Simulation summary

Within r2SCAN+U, Ba4Cu3O7 (Cmmm) is found to have a G of 38 GPa and a Young modulus of 100 GPa.
Within r²SCAN, Ti2S3 (P-31c) is found to have a G of 62.6 GPa, a Young modulus of 151 GPa, a Poisson's ratio of 0.20, a mass per unit volume of 3.60 g/cc, an inverse volume compressibility of 85.2 GPa and a universal anisotropy index (5G_V/GR + KV/KR − 6) of 0.10. Measurements on Ti2S3 (phase not stated) find a density of 3.67 g/cm³.
Hf2MnCo (P4/mmm) was studied in r²SCAN, where its G equals 80.0 GPa, its Young modulus equals 207 GPa, its Poisson's ratio equals 0.29, its mass per unit volume equals 12.6 g/cc, its inverse volume compressibility equals 165 GPa and its universal anisotropy index (5G_V/GR + KV/KR − 6) equals 0.26.
Within r²SCAN, Nb6Mn6Si4BAs (P-62m) is found to have a G of 116 GPa and a Young modulus of 281 GPa.
Within r²SCAN, ordered Ba0.5Sr0.5NbO3 (P4/mmm) is found to have a G of 94.5 GPa, a Young modulus of 243 GPa, a Poisson's ratio of 0.28, a mass per unit volume of 6.25 g/cc, an inverse volume compressibility of 187 GPa and a universal anisotropy index (5G_V/GR + KV/KR − 6) of 0.32.
Within r2SCAN+rVV10, AuBO3 (P21/c) is found to have a G of 34.2 GPa, a Young modulus of 89.8 GPa, a Poisson's ratio of 0.31, a mass per unit volume of 7.33 g/cc, an inverse volume compressibility of 48.4 GPa and a universal anisotropy index (5G_V/GR + KV/KR − 6) of 31.
Within r²SCAN, Sc2InO (Cmcm) is found to have a G of 45.5 GPa, a Young modulus of 118 GPa, a Poisson's ratio of 0.30, a mass per unit volume of 5.24 g/cc, an inverse volume compressibility of 97.5 GPa and a universal anisotropy index (5G_V/GR + KV/KR − 6) of 3.5.
Within r²SCAN, SiPO3N (P1) is found to have a G of 43 GPa and a Young modulus of 94 GPa.
BaPtSi3 (I4mm) was studied in r²SCAN, where its G equals 58.2 GPa, its Young modulus equals 145 GPa, its Poisson's ratio equals 0.25, its mass per unit volume equals 7.01 g/cc, its inverse volume compressibility equals 96.2 GPa and its universal anisotropy index (5G_V/GR + KV/KR − 6) equals 0.07.
Ta7Mo (Cmmm) was studied in r2SCAN+rVV10, where its G equals 66 GPa and its Young modulus equals 181 GPa.
Ti4CuAu (P4/mmm) was studied in r²SCAN, where its G equals 58.9 GPa, its Young modulus equals 155 GPa, its Poisson's ratio equals 0.32, its mass per unit volume equals 7.78 g/cc, its inverse volume compressibility equals 140 GPa and its universal anisotropy index (5G_V/GR + KV/KR − 6) equals 1.5.
Within r2SCAN+rVV10, cesium silver indium chloride double perovskite is found to have a G of 14.2 GPa, a Young modulus of 37.5 GPa, a Poisson's ratio of 0.32, a mass per unit volume of 4.11 g/cc, an inverse volume compressibility of 34.2 GPa and a universal anisotropy index (5G_V/GR + KV/KR − 6) of 0.10.
potassium cuprate(III) (P4/mbm) was studied in r2SCAN+U, where its G equals 29 GPa and its Young modulus equals 74 GPa.
Within r2SCAN+rVV10, Hf2CI2 (P-3m1) is found to have a G of 36 GPa and a Young modulus of 89 GPa.
Within r2SCAN+rVV10, C8H9BrF3NO (P1) is found to have a G of 7.0 GPa, a Young modulus of 17.9 GPa, a Poisson's ratio of 0.27, a mass per unit volume of 1.97 g/cc, an inverse volume compressibility of 12.8 GPa and a universal anisotropy index (5G_V/GR + KV/KR − 6) of 1.2.
AuGe7V16O48 (P1) was studied in r2SCAN+U, where its G equals 80 GPa and its Young modulus equals 210 GPa.